compound  space group  method  states at the Fermi level [per eV per atom]
pyrochlore ruthenate Eu2Ru2O7  -  r2SCAN  0.99
Ba4Zn2Ga3  C2/m  r2SCAN  0.68
Cr2Rh3Pt3  Pmmm  r2SCAN  1.07
Li2Pt2Zn3Al  P-4m2  r2SCAN  0.28
Fe2Ir6Zn  P4_2/mnm  r2SCAN  0.84
SrNb4Se8  C2/m  r²SCAN+rVV10  0.069
Y2Mn3Si5  Cm  r2SCAN  0.43
Zr2Pd9Cu  P4/mmm  r2SCAN  0.48
MnFeNiSi  F-43m  r2SCAN  0.30
Ba2Au5Zn5  Amm2  r2SCAN  0.41
LaZrNi2P2  P-3m1  r2SCAN  0.65
Ba3RhBi  Pm-3m  r²SCAN+rVV10  0.20